First-principles data

r2SCANh predicts that LaSc15Mo8O48 (Fmm2) has a total magnetic moment of 0.00 μB/formula unit.
r2SCAN+rVV10 gives double perovskite Ba2NiMoO6 a total magnetic moment of 0.00 μB/formula unit.
GGA-PBEsol predicts that Fe2CoAl (P4/mmm) (remark: another spin order may be lower) has a total magnetic moment of 5.46 μB/formula unit.
r²SCAN gives HfCo4Ag (F-43m) a total magnetic moment of 5.95 μB/formula unit.
r²SCAN gives Sc2MnRh (Fm-3m) a total magnetic moment of 3.99 μB/formula unit.
r²SCAN predicts that MnFe2Ni (I4/mmm) has a total magnetic moment of 2.1 μB/formula unit.
r²SCAN predicts that strontium pyrotantalate (Sr2Ta2O7) (Cmc21) has a total magnetic moment of 0.00 μB/formula unit.
PBE+U gives Mn2BO3F (Pnma) a total magnetic moment of 0.00 μB/formula unit.
r²SCAN predicts that Mn2SnF6 (P-31m) (remark: other calculations of this phase find no net moment) has a total magnetic moment of 10.00 μB/formula unit.
r²SCAN predicts that Ca2RhIr3 (R-3m) has a total magnetic moment of 0.00 μB/formula unit.
r²SCAN predicts that Sr3Ga2N4 (Pnna) has a total magnetic moment of 0.00 μB/formula unit.
r²SCAN predicts that CoNiF5 (C2/c) (remark: another spin order may be lower) has a total magnetic moment of 2.00 μB/formula unit.